DFT results

Q: What does DFT-r2SCAN give for a disordered solid solution of Y0.267Zr0.733N (space group Fm-3m, cubic)?
A: The enthalpy of mixing is 5.7 meV atom⁻¹, the alloy interaction parameter is 0.059 eV per shared site, the spin magnetisation per atom is 0.00 μ_B/atom, the volumetric mass density is 6.88 g/cm³ and the relative volume deviation from Vegard's law is -0.7 %.

Task: estimate the DFT-r2SCAN result for Heusler Co2FeGa(1 1 0) surface (4.0 Å film).
Answer: magnetization M 1.50 μ_B/atom

Q: What does r²SCAN+rVV10 give for CuSO4 (copper(II) sulfate) (space group P2_1/m, monoclinic)?
A: The mean onsite force constant of the copper atoms is 198 N/m, the mean onsite force constant of the sulfur atoms is 1145 N/m and the mean onsite force constant of the oxygen atoms is 349 N/m.

Task: estimate the r²SCAN+rVV10 result for CNb2S2 (space group R-3m, rhombohedral).
Answer: imaginary part of the dielectric constant due to interband transitions at 3 eV 13 and imaginary part of the dielectric constant due to interband transitions at 5 eV 12

Q: What does HSE06+SOC give for monoclinic silver(I,III) oxide?
A: The Seebeck coefficient S (undoped, DOS scattering, 600 K) is -594 μV K⁻¹ and the Seebeck coefficient S (undoped, DOS scattering, 900 K) is -414 μV K⁻¹.

Q: What does r²SCAN+rVV10 shifted to the HSE06 gap give for C6H16Cl2P2Sn (space group P-1, triclinic)?
A: The direct optical absorption onset E_onset at 1 μm⁻¹ is 4.35 eV, the calculated absorption edge offset above E_g is 0.08 eV, the direct optical absorption onset E_onset at 10 μm⁻¹ is 4.49 eV, the 589 nm absorption coefficient due to k-conserving transitions is 0.00 per μm and the theoretical maximum power conversion efficiency of a 0.5 μm thick solar cell from direct absorption is 0.0 %.

Q: What does r²SCAN+D4 give for AlGePo (space group R-3m, rhombohedral)?
A: The magnetization M is 0.00 μ_B/atom.

Task: estimate the PBEsol+DMFT result for intermetallic Fe2NiGa (space group I4/mmm, tetragonal).
Answer: long-time d-shell moment in the paramagnet (maximum over sites) 1.742 Bohr magnetons and instantaneous d-shell moment (maximum over sites) 2.300 Bohr magnetons